Compound  Symmetry  Theory  Phonon entropy at 50 K [J/(mol K)]  Phonon entropy at 100 K [J/(mol K)]  Phonon entropy at 200 K [J/(mol K)]  Phonon entropy at 298 K [J/(mol K)]  Phonon entropy at 600 K [J/(mol K)]  Phonon entropy at 1000 K [J/(mol K)]
ordered Sr<sub>0.25</sub>Ca<sub>0.75</sub>F<sub>2</sub>  Pm-3m, No. 221  r2SCAN  3.0  15.9  47.1  72.0  120.9  158.4
Li2Ni3AsO8  R-3  r2SCAN+U  6  28  105  189  389  556
ordered CaSe<sub>0.75</sub>S<sub>0.25</sub>  P4/mmm, No. 123  r2SCAN+rVV10  5.0  20.4  47.2  65.4  99.2  124.4
YMgGaS4  Imma  r2SCAN  15.4  56.7  137.9  198.1  314.3  401.8
monoclinic Cd1 Ce1 Na2 O4  P2/m, monoclinic  r2SCAN  15.2  56.8  140.8  206.4  336.0  435.2
KRh2As2  I4/mmm  r2SCAN  19.0  59.0  126.0  171.5  256.0  319.0
Cs2MnV2O6Br2  Cmm2  r2SCAN+U  86  188  333  432  632  789
Na2CuP2O7  C2/c  r2SCAN  17  59  146  220  384  524
Cs<sub>2</sub>BeF<sub>4</sub>  Pnma, No. 62  r2SCAN  41.3  97.3  175.7  230.3  339.5  425.6
scheelite-type AgTcO<sub>4</sub>  I4<sub>1</sub>/a, No. 88  r2SCAN  23.4  60.0  118.2  160.8  249.6  322.2
AgGaGeSe4  I-4  r2SCAN+rVV10  45.5  109.9  205.8  270.2  388.5  476.7
K<sub>2</sub>NbF<sub>7</sub>  P2<sub>1</sub>/c, No. 14  r2SCAN  35  95  197  276  434  558